DFT results

We ran DFT-r2SCAN on an isolated As impurity in orthorhombic La-Ni-In compound La2Ni2In (space group Pbam) (remark: it replaces Ni; with a chemical potential of -0.35 eV for the replaced atom) and found that its heat of solution from its element is -2.47 eV. When an isolated Ag impurity in tetragonal LaFe9Si4 (lanthanum iron silicide) (space group I4/mcm) is calculated with DFT-r2SCAN (remark: it replaces Fe; with a chemical potential of -0.16 eV for the replaced atom), the heat of solution from its element is 1.01 eV. When a dilute O solute on C's site in DyFeC2 (space group Amm2) is calculated with DFT-r2SCAN (remark: with a chemical potential of 0.0 eV for the replaced atom), the heat of solution from its element is -2.28 eV. When an isolated Mg impurity in rock-salt ScSe (space group Fm-3m) is calculated with DFT-r2SCAN (remark: it replaces Sc; with a chemical potential of -0.27 eV for the replaced atom), the heat of solution from its element is 0.60 eV. We ran DFT-r2SCAN on an isolated Mn impurity in tetragonal CaLaCo4B4 (calcium lanthanum cobalt boride) (space group P4/mmm) (remark: it replaces Co; with a chemical potential of -0.12 eV for the replaced atom) and found that its heat of solution from its element is 0.68 eV. When an isolated Si impurity in monoclinic Ti3Te4 (titanium telluride) (space group C2/m) is calculated with r²SCAN+rVV10 (remark: it replaces Te; with a chemical potential of -1.14 eV for the replaced atom), the heat of solution from its element is 0.57 eV. We ran DFT-r2SCAN on an isolated Mn impurity in tetragonal Mo2N (molybdenum nitride) (space group I41/amd) (remark: it replaces Mo; with a chemical potential of 0.0 eV for the replaced atom) and found that its heat of solution from its element is -0.22 eV. When an isolated Al impurity in orthorhombic B1 N2 Ti4 (space group Cmcm) is calculated with DFT-r2SCAN (remark: it replaces B; with a chemical potential of -1.49 eV for the replaced atom), the heat of solution from its element is 0.50 eV. When a dilute O-on-N substitution in cubic Sc3GaN (scandium gallium nitride) (space group Pm-3m) is calculated with DFT-r2SCAN (remark: with a chemical potential of -4.81 eV for the replaced atom), the heat of solution from its element is -6.68 eV. We ran DFT-r2SCAN on an isolated Si impurity in tetragonal YC2 (remark: it replaces C; with a chemical potential of 0.0 eV for the replaced atom) and found that its heat of solution from its element is 2.09 eV. We ran DFT-r2SCAN on a dilute Sn solute in Ta2N (space group P-31m) (remark: it replaces Ta; with a chemical potential of -0.39 eV for the replaced atom) and found that its heat of solution from its element is 3.42 eV. We ran DFT-r2SCAN on an isolated Si impurity in monoclinic V5Se4 (vanadium selenide) (space group C2/m) (remark: it replaces Se; with a chemical potential of -2.12 eV for the replaced atom) and found that its heat of solution from its element is 0.16 eV.